First-principles data

Formula  Space group  Theory  Unit cell volume [Å³]  Number of atoms in the cell  Volume per atom [Å³]
ordered InP0.5Sb0.5  P-4m2, tetragonal  vdW-DF-cx  122.6  4  30.65